Computed values

Formula & Space group & Method & Remark & Result \\
\hline
monoclinic GeP$_{7}$ & P2$_{1}$/c & r2SCAN + spin-orbit coupling & The undoped crystal's own electrons and holes change the coefficient by 10 μV/K or more up to 10¹⁹ per cm³ at 900 K, and the second set's often at heavier doping and lower temperature too. Those values hang on the gap, and on giving electrons and holes the same relaxation time. r2SCAN usually makes a gap too narrow. HSE06 gives these bands a gap of 1.12 eV & relaxation-time-normalized electrical conductivity of the undoped crystal at 600 K 0.0043 ×10¹⁸ per Ω m s; relaxation-time-normalized electrical conductivity of the undoped crystal at 900 K 0.090 ×10¹⁸ per Ω m s \\
hexagonal tungsten telluride & P$\bar{6}$m2 & r2SCAN + spin-orbit coupling & The undoped crystal's own electrons and holes change the coefficient by 10 μV/K or more up to 10¹⁹ per cm³ at 900 K, and the second set's often at heavier doping and lower temperature too. Those values hang on the gap, and on giving electrons and holes the same relaxation time. r2SCAN usually makes a gap too narrow. HSE06 gives these bands a gap of 0.97 eV & intrinsic σ/τ along the a axis at 600 K 0.0066 ×10¹⁸ per Ω m s; intrinsic σ/τ along the a axis at 900 K 0.16 ×10¹⁸ per Ω m s \\
YIrSi3 & I4mm & r2SCAN + spin-orbit coupling & The undoped crystal's own electrons and holes change the coefficient by 10 μV/K or more up to 10²¹ per cm³ at 300 K, up to 10²¹ at 600 K and up to 10²¹ at 900 K, and the second set's often at heavier doping and lower temperature too. Those values hang on the overlap, and on giving electrons and holes the same relaxation time. HSE06 gives these bands no gap & relaxation-time-normalized electrical conductivity of the undoped crystal at 300 K 340 ×10¹⁸ per Ω m s; relaxation-time-normalized electrical conductivity of the undoped crystal at 600 K 340 ×10¹⁸ per Ω m s; relaxation-time-normalized electrical conductivity of the undoped crystal at 900 K 340 ×10¹⁸ per Ω m s \\
monoclinic niobium diphosphide & C2/m & r2SCAN + spin-orbit coupling & The undoped crystal's own electrons and holes change the coefficient by 10 μV/K or more up to 10²⁰ per cm³ at 300 K, up to 10²¹ at 600 K and up to 10²¹ at 900 K, and the second set's often at heavier doping and lower temperature too. Those values, of which some even have their sign reversed, hang on the overlap, and on giving electrons and holes the same relaxation time. r2SCAN can close a real gap. HSE06 gives these bands no gap & relaxation-time-normalized electrical conductivity of the undoped crystal at 300 K 21 ×10¹⁸ per Ω m s; relaxation-time-normalized electrical conductivity of the undoped crystal at 600 K 26 ×10¹⁸ per Ω m s; relaxation-time-normalized electrical conductivity of the undoped crystal at 900 K 33 ×10¹⁸ per Ω m s \\
orthorhombic SnCdCu$_{2}$Se$_{2}$S$_{2}$ & Fmm2 & r2SCAN + spin-orbit coupling & The undoped crystal's own electrons and holes change the coefficient by 10 μV/K or more up to 10¹⁸ per cm³ at 300 K, up to 10¹⁹ at 600 K and up to 10²⁰ at 900 K, and the second set's often at heavier doping and lower temperature too. Those values, of which some even have their sign reversed, hang on the gap, and on giving electrons and holes the same relaxation time. r2SCAN usually makes a gap too narrow. HSE06 gives these bands a gap of 0.82 eV & intrinsic σ/τ along the a axis at 300 K 0.042 ×10¹⁸ per Ω m s; intrinsic σ/τ along the a axis at 600 K 0.60 ×10¹⁸ per Ω m s; intrinsic σ/τ along the a axis at 900 K 1.8 ×10¹⁸ per Ω m s; intrinsic b-axis conductivity normalised by the relaxation time τ at 300 K 0.043 ×10¹⁸ per Ω m s; intrinsic b-axis conductivity normalised by the relaxation time τ at 600 K 0.60 ×10¹⁸ per Ω m s; intrinsic b-axis conductivity normalised by the relaxation time τ at 900 K 1.8 ×10¹⁸ per Ω m s \\
Sr3Mo2N6 & Imm2 & r2SCAN + spin-orbit coupling & The undoped crystal's own electrons and holes change the coefficient by 10 μV/K or more up to 10¹⁸ per cm³ at 900 K, and the second set's often at heavier doping and lower temperature too. Those values hang on the gap, and on giving electrons and holes the same relaxation time. r2SCAN usually makes a gap too narrow. HSE06 gives these bands a gap of 2.00 eV & intrinsic σ/τ along the a axis at 900 K 0.0050 ×10¹⁸ per Ω m s; intrinsic b-axis conductivity normalised by the relaxation time τ at 900 K 7.1e-05 ×10¹⁸ per Ω m s; c-axis electrical conductivity per relaxation time σ/τ of the undoped material at 900 K 0.0016 ×10¹⁸ per Ω m s \\
rhombohedral Pt$_{2}$RbS$_{3}$ & R$\bar{3}$m & r2SCAN + spin-orbit coupling & The undoped crystal's own electrons and holes change the coefficient by 10 μV/K or more up to 10¹⁸ per cm³ at 900 K, and the second set's often at heavier doping and lower temperature too. Those values hang on the gap, and on giving electrons and holes the same relaxation time. r2SCAN usually makes a gap too narrow. HSE06 gives these bands a gap of 2.07 eV & relaxation-time-normalized electrical conductivity of the undoped crystal at 900 K 0.0055 ×10¹⁸ per Ω m s \\
monoclinic Cu(C$_{4}$H$_{4}$N$_{2}$)(SCN) & P2$_{1}$ & r2SCAN + spin-orbit coupling & - & relaxation-time-normalized electrical conductivity of the undoped crystal at 900 K 0.0021 ×10¹⁸ per Ω m s \\
AgInGeTe4 & I-4 & r2SCAN + spin-orbit coupling & The undoped crystal's own electrons and holes change the coefficient by 10 μV/K or more up to 10¹⁸ per cm³ at 900 K, and the second set's often at heavier doping and lower temperature too. Those values hang on the gap, and on giving electrons and holes the same relaxation time. r2SCAN usually makes a gap too narrow. HSE06 gives these bands a gap of 1.10 eV & intrinsic σ/τ along the a axis at 600 K 0.0033 ×10¹⁸ per Ω m s; intrinsic σ/τ along the a axis at 900 K 0.073 ×10¹⁸ per Ω m s; c-axis electrical conductivity per relaxation time σ/τ of the undoped material at 600 K 0.0038 ×10¹⁸ per Ω m s; c-axis electrical conductivity per relaxation time σ/τ of the undoped material at 900 K 0.081 ×10¹⁸ per Ω m s \\
orthorhombic MgBa$_{2}$AsP & Cmc2$_{1}$ & r2SCAN + spin-orbit coupling & The undoped crystal's own electrons and holes change the coefficient by 10 μV/K or more up to 10¹⁸ per cm³ at 900 K, and the second set's often at heavier doping and lower temperature too. Those values hang on the gap, and on giving electrons and holes the same relaxation time. r2SCAN usually makes a gap too narrow. HSE06 gives these bands a gap of 1.37 eV & relaxation-time-normalized electrical conductivity of the undoped crystal at 600 K 9.1e-05 ×10¹⁸ per Ω m s; relaxation-time-normalized electrical conductivity of the undoped crystal at 900 K 0.0060 ×10¹⁸ per Ω m s \\
kesterite ZnAg$_{2}$SiSe$_{4}$ & - & r2SCAN + spin-orbit coupling & - & relaxation-time-normalized electrical conductivity of the undoped crystal at 900 K 0.0024 ×10¹⁸ per Ω m s \\
chalcopyrite zinc silicon diphosphide & I$\bar{4}$2d & r2SCAN + spin-orbit coupling & - & relaxation-time-normalized electrical conductivity of the undoped crystal at 900 K 0.00061 ×10¹⁸ per Ω m s \\